First-principles data

compound, symmetry, method, remark, highest phonon wavenumber at q = 0 (without LO–TO splitting) [cm⁻¹]
trigonal In4Al2AsBi5, P3m1, r2SCAN meta-GGA, without LO-TO splitting, 278